Computed values

Calculations on YScZn$_2$Sn$_2$ (P6$_3$/mmc) with DFT (r2SCAN) yield a hull distance of 0.0 meV/atom, a crystal binding energy relative to isolated atoms of 3.54 eV per atom, a total density of states (TDOS) at E$_F$ of 0.16 per eV per atom, a band-structure Sommerfeld coefficient γ$_{band}$ of 2.28 mJ/(mol K²), a theoretical density of 6.34 g/cc and an E$_{form}$ (SOC) of -0.609 eV per atom.
Calculations on Th4SeS3 (Cmmm) with DFT (r2SCAN) yield a hull distance of 5 meV/atom, a crystal binding energy relative to isolated atoms of 6.35 eV per atom, a total density of states (TDOS) at E$_F$ of 0.72 per eV per atom, a band-structure Sommerfeld coefficient γ$_{band}$ of 13.52 mJ/(mol K²), a theoretical density of 9.49 g/cc and an E$_{form}$ (SOC) of -1.942 eV per atom.
With DFT (r2SCAN), we obtain for PdIn$_3$Sn (C2/m) a hull distance of 113 meV/atom, a crystal binding energy relative to isolated atoms of 3.10 eV per atom, a total density of states (TDOS) at E$_F$ of 0.40 per eV per atom, a band-structure Sommerfeld coefficient γ$_{band}$ of 4.70 mJ/(mol K²), a theoretical density of 7.77 g/cc and an E$_{form}$ (SOC) of -0.191 eV per atom.
With DFT (r2SCAN), we obtain for ThRuAsN (P4/nmm) a hull distance of 0.0 meV/atom, a crystal binding energy relative to isolated atoms of 6.32 eV per atom, a total density of states (TDOS) at E$_F$ of 0.25 per eV per atom, a band-structure Sommerfeld coefficient γ$_{band}$ of 2.32 mJ/(mol K²), a theoretical density of 9.74 g/cc and an E$_{form}$ (SOC) of -1.342 eV per atom.
With DFT (r2SCAN), we obtain for TiRuRhSn (F-43m) a hull distance of 76 meV/atom, a crystal binding energy relative to isolated atoms of 5.56 eV per atom, a total density of states (TDOS) at E$_F$ of 0.47 per eV per atom, a band-structure Sommerfeld coefficient γ$_{band}$ of 4.44 mJ/(mol K²), a theoretical density of 9.90 g/cc and an E$_{form}$ (SOC) of -0.636 eV per atom.
Calculations on Hf2TiCu4Si4 (Immm) with DFT (r2SCAN) yield a hull distance of 23 meV/atom, a crystal binding energy relative to isolated atoms of 5.19 eV per atom, a total density of states (TDOS) at E$_F$ of 0.44 per eV per atom, a band-structure Sommerfeld coefficient γ$_{band}$ of 11.3 mJ/(mol K²), a theoretical density of 8.18 g/cc and an E$_{form}$ (SOC) of -0.496 eV per atom.
Calculations on Y$_2$Ir$_3$Al$_5$ (Cmc2$_1$) with DFT (r2SCAN) yield a hull distance of 90 meV/atom, a crystal binding energy relative to isolated atoms of 5.65 eV per atom, a total density of states (TDOS) at E$_F$ of 0.45 per eV per atom, a band-structure Sommerfeld coefficient γ$_{band}$ of 10.6 mJ/(mol K²), a theoretical density of 8.29 g/cc and an E$_{form}$ (SOC) of -0.884 eV per atom.
Calculations on Na3Sr (Immm) with DFT (r2SCAN) yield a hull distance of 49 meV/atom, a crystal binding energy relative to isolated atoms of 1.21 eV per atom, a total density of states (TDOS) at E$_F$ of 0.67 per eV per atom, a band-structure Sommerfeld coefficient γ$_{band}$ of 6.28 mJ/(mol K²) and a theoretical density of 1.50 g/cc.
Calculations on Sc$_2$Ir$_5$B$_4$ (Fmmm) with DFT (r2SCAN) yield a hull distance of 53 meV/atom, a crystal binding energy relative to isolated atoms of 6.95 eV per atom, a total density of states (TDOS) at E$_F$ of 0.30 per eV per atom, a band-structure Sommerfeld coefficient γ$_{band}$ of 7.8 mJ/(mol K²), a theoretical density of 12.59 g/cc and an E$_{form}$ (SOC) of -0.718 eV per atom.
With r2SCAN+rVV10, we obtain for FrHgAmSe3 (Cmcm) a hull distance of 0.0 meV/atom, a total density of states (TDOS) at E$_F$ of 0.41 per eV per atom, a band-structure Sommerfeld coefficient γ$_{band}$ of 5.82 mJ/(mol K²), a theoretical density of 7.72 g/cc and an E$_{form}$ (SOC) of -1.302 eV per atom.
With DFT (r2SCAN), we obtain for YMg$_3$Pt (P2$_1$/m) a hull distance of 41 meV/atom, a crystal binding energy relative to isolated atoms of 3.56 eV per atom, a total density of states (TDOS) at E$_F$ of 0.49 per eV per atom, a band-structure Sommerfeld coefficient γ$_{band}$ of 5.75 mJ/(mol K²), a theoretical density of 5.34 g/cc and an E$_{form}$ (SOC) of -0.562 eV per atom.
With DFT (r2SCAN), we obtain for Zr$_6$AgSb$_2$ (P$\bar{6}$2m) a hull distance of 36 meV/atom, a crystal binding energy relative to isolated atoms of 5.17 eV per atom, a total density of states (TDOS) at E$_F$ of 0.75 per eV per atom, a band-structure Sommerfeld coefficient γ$_{band}$ of 15.93 mJ/(mol K²), a theoretical density of 7.42 g/cc and an E$_{form}$ (SOC) of -0.498 eV per atom.
With r2SCAN+rVV10, we obtain for La$_4$CuTe$_3$ (Cmmm) a hull distance of 53 meV/atom, a crystal binding energy relative to isolated atoms of 4.94 eV per atom, a total density of states (TDOS) at E$_F$ of 0.63 per eV per atom, a band-structure Sommerfeld coefficient γ$_{band}$ of 11.92 mJ/(mol K²), a theoretical density of 6.41 g/cc and an E$_{form}$ (SOC) of -1.362 eV per atom.
Calculations on Ce3Al (P21/m) with DFT (r2SCAN) yield a hull distance of 10 meV/atom, a crystal binding energy relative to isolated atoms of 4.10 eV per atom, a total density of states (TDOS) at E$_F$ of 1.78 per eV per atom, a band-structure Sommerfeld coefficient γ$_{band}$ of 16.76 mJ/(mol K²) and a theoretical density of 7.04 g/cc. In experiments on Ce3Al (hexagonal, P63/mmc), the density is 6.342 g/cm³ (X-ray density). In experiments on Ce3Al (α, Ni3Sn type, P63/mmc), the Sommerfeld coefficient is 255.2 mJ/(mol K²) (high-temperature value, above magnetic order, specific heat).
With DFT (r2SCAN), we obtain for Ca3Cu8Ga (R3m) a hull distance of 96 meV/atom, a crystal binding energy relative to isolated atoms of 3.45 eV per atom, a total density of states (TDOS) at E$_F$ of 0.43 per eV per atom, a band-structure Sommerfeld coefficient γ$_{band}$ of 12.2 mJ/(mol K²) and a theoretical density of 6.09 g/cc.
With DFT (r2SCAN), we obtain for VPtAl$_2$ (P4/mmm) a hull distance of 88 meV/atom, a crystal binding energy relative to isolated atoms of 5.12 eV per atom, a total density of states (TDOS) at E$_F$ of 0.39 per eV per atom, a band-structure Sommerfeld coefficient γ$_{band}$ of 3.68 mJ/(mol K²), a theoretical density of 8.61 g/cc and an E$_{form}$ (SOC) of -0.722 eV per atom.
Calculations on Tl$_2$CuBrCl$_3$ (Immm) with r2SCAN+rVV10 yield a hull distance of 39 meV/atom, a crystal binding energy relative to isolated atoms of 2.97 eV per atom, a total density of states (TDOS) at E$_F$ of 0.14 per eV per atom, a band-structure Sommerfeld coefficient γ$_{band}$ of 2.31 mJ/(mol K²), a theoretical density of 5.78 g/cc and an E$_{form}$ (SOC) of -0.884 eV per atom.
Calculations on Ca$_5$ZnIn$_4$ (P4/mmm) with DFT (r2SCAN) yield a hull distance of 18 meV/atom, a crystal binding energy relative to isolated atoms of 2.66 eV per atom, a total density of states (TDOS) at E$_F$ of 0.47 per eV per atom, a band-structure Sommerfeld coefficient γ$_{band}$ of 11.1 mJ/(mol K²) and a theoretical density of 4.37 g/cc.
With DFT (r2SCAN), we obtain for MnPdCu$_2$ (P4/mmm) a hull distance of 57 meV/atom, a crystal binding energy relative to isolated atoms of 3.99 eV per atom, a total density of states (TDOS) at E$_F$ of 0.22 per eV per atom, a band-structure Sommerfeld coefficient γ$_{band}$ of 2.04 mJ/(mol K²) and a theoretical density of 9.06 g/cc.
Calculations on Ta$_2$CoAu (P4mm) with DFT (r2SCAN) yield a hull distance of 106 meV/atom, a crystal binding energy relative to isolated atoms of 6.09 eV per atom, a total density of states (TDOS) at E$_F$ of 0.38 per eV per atom, a band-structure Sommerfeld coefficient γ$_{band}$ of 3.60 mJ/(mol K²), a theoretical density of 16.12 g/cc and an E$_{form}$ (SOC) of -0.096 eV per atom.
Calculations on Ni$_9$CuSn$_2$ (P4/mmm) with DFT (r2SCAN) yield a hull distance of 45 meV/atom, a crystal binding energy relative to isolated atoms of 4.40 eV per atom, a total density of states (TDOS) at E$_F$ of 0.84 per eV per atom, a band-structure Sommerfeld coefficient γ$_{band}$ of 23.8 mJ/(mol K²), a theoretical density of 9.59 g/cc and an E$_{form}$ (SOC) of -0.044 eV per atom.
With DFT (r2SCAN), we obtain for Sc$_4$CoIr$_2$ (R$\bar{3}$m) a hull distance of 50 meV/atom, a crystal binding energy relative to isolated atoms of 5.76 eV per atom, a total density of states (TDOS) at E$_F$ of 0.56 per eV per atom, a band-structure Sommerfeld coefficient γ$_{band}$ of 9.17 mJ/(mol K²), a theoretical density of 8.07 g/cc and an E$_{form}$ (SOC) of -0.745 eV per atom.
With DFT (r2SCAN), we obtain for SrPdP (P6$_3$/mmc) a hull distance of 0.0 meV/atom, a crystal binding energy relative to isolated atoms of 4.21 eV per atom, a total density of states (TDOS) at E$_F$ of 0.46 per eV per atom, a band-structure Sommerfeld coefficient γ$_{band}$ of 3.24 mJ/(mol K²) and a theoretical density of 5.65 g/cc.
Calculations on SrRh$_6$As$_4$ (P$\bar{6}$m2) with DFT (r2SCAN) yield a hull distance of 15 meV/atom, a crystal binding energy relative to isolated atoms of 4.85 eV per atom, a total density of states (TDOS) at E$_F$ of 0.48 per eV per atom, a band-structure Sommerfeld coefficient γ$_{band}$ of 12.3 mJ/(mol K²) and a theoretical density of 9.58 g/cc.
Calculations on TaNb$_4$B$_6$ (Cmmm) with DFT (r2SCAN) yield a hull distance of 14 meV/atom, a crystal binding energy relative to isolated atoms of 7.27 eV per atom, a total density of states (TDOS) at E$_F$ of 0.26 per eV per atom, a band-structure Sommerfeld coefficient γ$_{band}$ of 6.8 mJ/(mol K²), a theoretical density of 8.66 g/cc and an E$_{form}$ (SOC) of -0.834 eV per atom.
With DFT (r2SCAN), we obtain for CsCl-type GdAg (Pm-3m) a hull distance of 0.0 meV/atom, a crystal binding energy relative to isolated atoms of 3.71 eV per atom, a total density of states (TDOS) at E$_F$ of 0.57 per eV per atom, a band-structure Sommerfeld coefficient γ$_{band}$ of 2.70 mJ/(mol K²) and a theoretical density of 8.99 g/cc.
With DFT (r2SCAN), we obtain for Nb$_8$V (I4/mmm) a hull distance of 24 meV/atom, a crystal binding energy relative to isolated atoms of 6.22 eV per atom, a total density of states (TDOS) at E$_F$ of 1.23 per eV per atom, a band-structure Sommerfeld coefficient γ$_{band}$ of 26.10 mJ/(mol K²) and a theoretical density of 8.31 g/cc.
With DFT (r2SCAN), we obtain for LaRh$_2$In$_2$ (P4/nmm) a hull distance of 83 meV/atom, a crystal binding energy relative to isolated atoms of 4.56 eV per atom, a total density of states (TDOS) at E$_F$ of 0.50 per eV per atom, a band-structure Sommerfeld coefficient γ$_{band}$ of 5.95 mJ/(mol K²) and a theoretical density of 8.63 g/cc.
Calculations on NiZnSb (F-43m) with DFT (r2SCAN) yield a hull distance of 0.0 meV/atom, a crystal binding energy relative to isolated atoms of 3.13 eV per atom, a total density of states (TDOS) at E$_F$ of 0.36 per eV per atom, a band-structure Sommerfeld coefficient γ$_{band}$ of 2.55 mJ/(mol K²), a theoretical density of 8.03 g/cc and an E$_{form}$ (SOC) of -0.239 eV per atom.
Calculations on IrPd$_5$ (P$\bar{6}$m2) with DFT (r2SCAN) yield a hull distance of 83 meV/atom, a crystal binding energy relative to isolated atoms of 4.52 eV per atom, a total density of states (TDOS) at E$_F$ of 1.26 per eV per atom, a band-structure Sommerfeld coefficient γ$_{band}$ of 17.88 mJ/(mol K²), a theoretical density of 13.48 g/cc and an E$_{form}$ (SOC) of 0.075 eV per atom.
Calculations on V$_3$Co$_4$Zn (P4/mmm) with DFT (r2SCAN) yield a hull distance of 44 meV/atom, a crystal binding energy relative to isolated atoms of 4.41 eV per atom, a total density of states (TDOS) at E$_F$ of 0.67 per eV per atom, a band-structure Sommerfeld coefficient γ$_{band}$ of 12.64 mJ/(mol K²) and a theoretical density of 7.96 g/cc.
Calculations on Zr$_2$Sb (I4/mmm) with DFT (r2SCAN) yield a hull distance of 0.0 meV/atom, a crystal binding energy relative to isolated atoms of 5.39 eV per atom, a total density of states (TDOS) at E$_F$ of 0.64 per eV per atom, a band-structure Sommerfeld coefficient γ$_{band}$ of 4.50 mJ/(mol K²), a theoretical density of 7.42 g/cc and an E$_{form}$ (SOC) of -0.744 eV per atom.